BaN2 (barium pernitride) (C2/c)
functional: DFT-PBEsol
cell volume (Z = 4): 212.8 Å³

TlMnF3 (Pm-3m)
functional: DFT-PBEsol
volume of the unit cell (5 atoms): 74.48 Å³
volume per atom: 14.90 Å³

BeSiP2 (R3m)
functional: PET-OMat-S (machine-learned potential)
cell volume V (hexagonal axes, Z = 3): 201.7 Å³
volume per atom: 16.81 Å³

Cr2O5 (dichromium pentoxide) (C2/c)
functional: r2SCAN+U
volume of the conventional unit cell: 267.7 Å³
number of atoms in the cell: 28

TiTa2W3 (P2/m)
functional: EAM (force field)
volume of the unit cell (6 atoms): 100.5 Å³

ZnPb2F6 (Fmm2)
functional: DFT-HSE06
cell volume (Z = 4): 533.5 Å³
volume per atom: 14.82 Å³

C2FNO (P-1)
functional: r2SCAN+D3(BJ)-ATM
unit cell volume (Z = 2): 147.5 Å³

Al6Ga2Ru (P-62m)
functional: HISS
unit cell volume (Z = 1): 141.5 Å³